BaSiCO (P3m1) by PBEsol => volume of the unit cell (Z = 1) 74.44 Å³
Cd₂Ni₃S₂ (R-3m) by r2SCAN => volume of the unit cell (hexagonal axes) 338.3 Å³, number of atoms in the cell 21, volume per atom 16.11 Å³
silver aluminum selenide (AgAlSe₂) (P3m1) by PBEsol => volume of the unit cell (Z = 1) 83.46 Å³
HfZrGeSiO₈ (Pmmm) by AM05 => volume of the unit cell (12 atoms) 130.8 Å³
Zn₂Be₂STe₃ (Pm) by PET-OMat-S (machine-learned potential) => volume of the unit cell 189.6 Å³, number of atoms in the cell 8
Ni₄Fe₃ (Immm) by r2SCAN => volume of the unit cell (Z = 2) 155.5 Å³
AgNi₄S₈ (F-43m) by r2SCAN => volume of the unit cell (Z = 4) 898.9 Å³, volume per atom 17.29 Å³
Ga₂MnKAs (P4/nmm) by r2SCAN => volume of the unit cell (Z = 4) 441.8 Å³
Au₁₁Sr₃ (Immm) by r2SCAN => volume of the unit cell 623.8 Å³, number of atoms in the cell 28, volume per atom 22.28 Å³
SrHSBr (P6₃mc) by r2SCAN => volume of the unit cell (Z = 2) 226.3 Å³
palladium diselenide (PdSe₂) (Pbca) by LDA => volume of the unit cell 230.1 Å³, number of atoms in the cell 12
Rb5HBr3F (Cm) by PBEsol+D3(BJ) => volume of the unit cell (Z = 2) 627.8 Å³
In₃BAs₄ (Cm) by PBEsol => volume of the unit cell 382.2 Å³, number of formula units Z 2, volume per atom 23.89 Å³
Zn₆HgS₇ (R3m) by PBEsol => volume of the unit cell (hexagonal axes, 42 atoms) 841.7 Å³, volume per atom 20.04 Å³
AcCrUO6 (P-31c) by r2SCAN+U => volume of the unit cell (Z = 2) 271.4 Å³
AlInPAs (Pmm2) by rSCAN => volume of the unit cell 96.37 Å³, number of formula units Z 1
Cs2CrBr4 (Cmce) by r2SCAN+U+rVV10 => volume of the unit cell 1011 Å³, number of atoms in the cell 28
Zn₃MgSi₄As₈ (P1) by HSE06 => volume of the unit cell 354.5 Å³, number of atoms in the cell 16
ScAg₂LiF₆ (P2₁/c) by r2SCAN => volume of the unit cell 247.8 Å³, number of atoms in the cell 20
zinc-blende CdS (F-43m) by vdW-DF2 => volume of the unit cell (Z = 4) 223.4 Å³
Cu₃SrSe₃ (P6₃/m) by r2SCAN => volume of the unit cell 321.0 Å³, number of atoms in the cell 14
RhSiSe (P21/c) by r2SCAN+rVV10 => volume of the unit cell 204.0 Å³, number of atoms in the cell 12
LaScHfO5 (C2/m) by r2SCAN => volume of the unit cell (Z = 4) 434.9 Å³, volume per atom 13.59 Å³
cadmium indium sulfide (CdIn₂S₄) (R3m) by rev-vdW-DF2 => volume of the unit cell (hexagonal axes) 518.1 Å³, number of formula units Z 3
LaGeAs (I-4m2) by MACE-MPA-0 (machine-learned potential) => volume of the unit cell (12 atoms) 291.6 Å³
orthorhombic lanthanum scandate (Pnma) by HSE06 => volume of the unit cell (20 atoms) 265.0 Å³
HfPtCu4 (F-43m) by SOGGA11 => volume of the unit cell 341.3 Å³, number of atoms in the cell 24
NbZr₆ScN₈ (Fm-3m) by PBEsol => volume of the unit cell 737.9 Å³, number of atoms in the cell 64, volume per atom 11.53 Å³
TiHfCN (P4/mmm) by PBE => volume of the unit cell (Z = 1) 44.66 Å³
Fe₈CoZn₃O₁₆ (P-4m2) by r2SCAN+U => volume of the unit cell 301.8 Å³, number of formula units Z 1
Ru2Ir3Ag (P4/mmm) by MACE-MPA-0 (machine-learned potential) => volume of the unit cell 88.56 Å³, number of atoms in the cell 6
Ti4RuGe (Cmmm) by r2SCAN => volume of the unit cell 187.4 Å³, number of atoms in the cell 12, volume per atom 15.62 Å³